DFT results

- CuMgInTe3 [Cm], In on Mg's site, in the growth that favours it most: r2SCAN+rVV10 with HSE06 band edges E_f(q = +1, E_F = E_VBM) -0.58 eV, E_f(q = 0, E_F = E_VBM) 0.82 eV, E_f(q = -1, E_F = E_VBM) 2.50 eV
- HfCo5B2 [Immm]: r2SCAN imaginary part of the interband dielectric function at 0.5 eV 94, imaginary part of the interband dielectric function at 0.75 eV 67, imaginary part of the interband dielectric function at 1 eV 51, imaginary part of the interband dielectric function at 1.25 eV 34, imaginary part of the interband dielectric function at 1.5 eV 27, imaginary part of the interband dielectric function at 2 eV 23
- Dy2CuS2O14Te2(001) surface [P-1], outermost layer Dy, subsurface O: r2SCAN (remark: 4f moments left out) magnetic moment within the atomic spheres of the uppermost Cu atoms 0.68 μ_B
- NbRh3Ga2 intermetallic [P4/mmm]: r2SCAN σ_abs/V for a small spherical nanoparticle in water at λ = 400–700 nm 13 μm²/μm³, σ_abs/V for a small spherical nanoparticle in water at λ = 700–1350 nm 4.9 μm²/μm³
- NiPt intermetallic [Pmmn]: r2SCAN elastic modulus c11 382 GPa, elastic modulus c12 169 GPa, elastic modulus c22 283 GPa, elastic modulus c23 209 GPa, elastic modulus c33 356 GPa
- K2GeBr4 [C2/m], -0.5% biaxial strain in the (001) plane: BEEF-vdW theoretical band gap 2.5 eV
- TaRuRh2 intermetallic [P4/mmm]: r2SCAN real part ε_1 of the complex permittivity for 633 nm light 15, ε″(633 nm) 33
- sodium lithium indium bromide (NaLiInBr3) [P21/m]: r2SCAN+rVV10 first-neighbor distance r(Li–Br) 2.49 Å, first-neighbor distance r(Na–Br) 2.89 Å, first-neighbor distance r(In–Br) 3.14 Å
- manganese indium oxide (MnInO3) [P63cm], neutral vacant oxygen site, 4b position, (x, y, z) = (1/3, 2/3, 0.48), O-rich chemical potential: r2SCAN+U change in total magnetic moment 0.0 μ_B
- Fr2MnTe2S6 [P-3c1]: r2SCAN+rVV10 magnitude of m_s(Mn) with SOC 4.35 μ_B
- Ta4Ir5 intermetallic [I4/mmm]: r2SCAN number of electrons in occupied 5d states per Ta atom 3.9, occupied Ta 5d band center relative to the Fermi level -3.42 eV, number of electrons in occupied 5d states per Ir atom 7.9, occupied Ir 5d band center relative to the Fermi level -4.01 eV
- Cs3GaO3 [C2/m]: r2SCAN shifted to the HSE06 gap static refractive index n(0) 1.80, high-frequency dielectric constant 3.25, n(589 nm) 1.84, Δn(λ → ∞) 0.043, birefringence at a wavelength of 589 nm 0.048, Abbe's number 31
- SrPd3Cu2 intermetallic [P6/mmm]: r2SCAN Sr 4d PDOS at E_F (states/eV/Sr atom) 0.13, Pd 4d PDOS at E_F (states/eV/Pd atom) 0.36, Cu 3d PDOS at E_F (states/eV/Cu atom) 0.11
- ZnCoSnO4 [Imma], at 300 K: r2SCAN+U lattice contribution to the thermal conductivity along a within one grain of size 100 nm 7.4 W/(m·K), intragranular κ_lat along the b axis (grain size 100 nm) 11 W/(m·K), phonon thermal conductivity in the c direction inside one 100 nm grain 7.8 W/(m·K)
- ZrTe2–1L HfSe2 interface: r2SCAN+rVV10 unrelaxed work of separation W_sep 0.239 J/m^2, interlayer distance 3.52 Å, contact work function 5.03 eV, vacuum level shift on adding the 2D layer 0.0493 eV
- Tl3InF6 [Fm-3m]: HSE06 high-frequency dielectric constant 2.93, index of refraction 1.71, linear birefringence 0.000, optical reflectivity at photon energies below E_g 0.069, high-frequency polarizability α_∞ 18.8 Å³ per formula unit; vs lab value: refractive index 1.746 (cubic, single crystal, at 589 nm)
- La2Rh3Hg [R-3m]: PBEsol incompressibility 131 GPa
- yttrium aluminum oxide (YAl3O6) [C2/c]: r2SCAN ΔE_f -3.4 eV atom⁻¹
- amorphous Al0.59Sr0.31Si0.1Ox: r2SCAN+rVV10 (remark: a learned potential made the glass; this method failed its lab check; its conductivities tend to be low) Allen–Feldman (AF) thermal conductivity at room temperature 0.824 W/(m·K), thermal diffusivity κ/(ρc) at room temperature 0.401 mm²/s
- zirconium indium nitride (Zr4InN2) [Cmcm], (130) facet: r2SCAN γ_surf 1.5 J/m^2
- BaTiO3(210) [P4mm]/Mg2Si(111) [Fm-3m] interface: r2SCAN+rVV10 closest atomic contact across the interface 1.89 Å
- strontium iron tungsten oxide (Sr2FeWO6) [P21/c]: r2SCAN+U electron effective mass m_n* (density of states) 6.0 mₑ, electron effective density of states (Nc) at room temperature 3.7e+20 cm⁻³, CB1–CB2 separation within the CBM spin channel 0.00 eV, m_h 5.9 mₑ, hole DOS effective mass 13 mₑ, hole effective density of states (Nv) at room temperature 1.2e+21 cm⁻³
- Ru4Pt3 intermetallic [I4/mmm]: r2SCAN ΔE_f 0.0 eV atom⁻¹
- Cd(H2PO4)2·2H2O [P21/c]: r2SCAN+rVV10 energy above hull (E_hull) 0.0 meV atom⁻¹, cohesive energy (E_coh) 4.24 eV atom⁻¹, D_calc 2.87 g/cm3; vs lab value: Cd(H2PO4)2(H2O)2 (phase not stated): density 2.74 g/cm³